rhombohedral cesium rubidium europium chloride Cs₂RbEuCl₆ [R-3m]; r2SCAN+rVV10; net spin moment: 0.60 μ_B/atom
W2MoSe6 [P-6m2], at 1 GPa; DD-RSH-CAM; computed band-gap energy: 1.42 eV